compound & space group & theory & remark & result \\
\hline
PbW$_3$ & Pm$\bar{3}$n & DFT-PBEsol & doubtful: two programs disagree under PBEsol & extinction coefficient at 589 nm 3.298 \\
VZrHf$_2$O$_8$ & P$\bar{4}$2m & DFT (r2SCAN) & - & extinction coefficient at 589 nm 0.027; index of refraction at 193 nm 2.406 \\